{"formula": "NiMnSc2O6", "sg": "P21/c", "xc": "r2SCAN+U and HSE06", "highest LO frequency of the IR-active modes [cm^-1]": 760}
{"formula": "Ca2MnZrO6", "sg": "P2_1/c", "xc": "r2SCAN+U and HSE06", "highest LO frequency of the IR-active modes [cm^-1]": 769}